First-principles data

DFT (PBEsol) predicts that Al2 Si2 Y1 (space group P-3m1) has a conventional cell volume (Z = 1) of 98.23 Å³.
HSE06 hybrid DFT gives Sc2SnTe (space group C2/m) a conventional cell volume of 205.1 Å³, a number of atoms in the cell of 8 and a volume per atom of 25.64 Å³.
r2SCAN+rVV10 predicts that La4 O12 Ti3 (space group R-3) has a conventional cell volume (hexagonal axes) of 695.4 Å³ and a number of formula units Z of 3.
r2SCAN meta-GGA predicts that Cu2 Ir1 Ni3 (space group P-3m1) has a conventional cell volume (Z = 2) of 138.9 Å³.
DFT (PBEsol) predicts that Mg1 O5 Ti1 Zr1 (space group Amm2) has a conventional cell volume of 395.6 Å³ and a number of formula units Z of 4.
r2SCAN-L gives Al2 Mo1 Pt1 (space group P4/mmm) a conventional cell volume (Z = 1) of 58.73 Å³.
r2SCANh gives Ca2NbO4 (space group Pbca) a conventional cell volume (Z = 4) of 374.9 Å³.
MACE-MPA-0 (machine-learned potential) predicts that Ge4 S7 Se1 (space group R3m) has a conventional cell volume (hexagonal axes) of 730.6 Å³ and a number of formula units Z of 3.
r2SCAN+rVV10 predicts that Li1 Sc1 Se2 (space group R-3m) has a conventional cell volume (hexagonal axes) of 243.8 Å³ and a number of formula units Z of 3.
r2SCAN meta-GGA predicts that Al1 Cd1 Cu1 Te3 (space group Cm) has a conventional cell volume (12 atoms) of 357.7 Å³ and a volume per atom of 29.81 Å³.
PET-OMat-S+D3(BJ) (machine-learned potential) gives SbTeI (space group P3m1) a conventional cell volume (Z = 1) of 106.2 Å³.
r2SCAN meta-GGA predicts that Pd5 Sb1 (space group Cmmm) has a conventional cell volume of 188.8 Å³, a number of formula units Z of 2 and a volume per atom of 15.73 Å³.